Q: What does sX-LDA give for ZnCdMg₂S₄ [R3m, no. 160]?
A: The unit cell volume (hexagonal axes) is 414.8 Å³ and the number of atoms in the cell is 24.

Task: estimate the PBEsol result for Cd₄RhLa₂Ge₂ [I4/mmm, no. 139].
Answer: volume of the unit cell (18 atoms) 418.2 Å³

Task: estimate the PBEsol result for In3BNP3 [Cm].
Answer: conventional cell volume 296.4 Å³ and number of formula units Z 2

Q: What does MACE-MPA-0 (machine-learned potential) give for Mn₄C₅ [I4/m, no. 87]?
A: The cell volume V (18 atoms) is 149.4 Å³.